{"compound": "SnTe5", "space_group": "Cmcm", "method": "PBE+D3(BJ)", "unit cell volume [Å³]": 764.7, "number of formula units Z": 4}
{"compound": "HfNiRhCu", "space_group": "Pmmm", "method": "r²SCAN", "unit cell volume (4 atoms) [Å³]": 55.24}
{"compound": "Cu2AlGaSTe3", "space_group": "P1", "method": "r²SCAN", "unit cell volume [Å³]": 199.1, "number of formula units Z": 1}
{"compound": "ordered Dy2Sn0.5Si0.5S", "space_group": "I-4m2", "method": "PBEsol", "unit cell volume (16 atoms) [Å³]": 379.9}
{"compound": "In3Sn", "space_group": "Cm", "method": "r²SCAN", "unit cell volume [Å³]": 235.9, "number of atoms in the cell": 8, "volume per atom [Å³]": 29.49}
{"compound": "FePtGeSi", "space_group": "P2_1", "method": "PBE", "remark": "doubtful", "unit cell volume (8 atoms) [Å³]": 113.3}
{"compound": "Hf2NbTaTiC5", "space_group": "Imm2", "method": "r²SCAN", "unit cell volume [Å³]": 229.4, "number of atoms in the cell": 20, "volume per atom [Å³]": 11.47}
{"compound": "CaSn2P2", "space_group": "P6_3/mmc", "method": "r²SCAN+rVV10", "unit cell volume [Å³]": 286.7, "number of atoms in the cell": 10}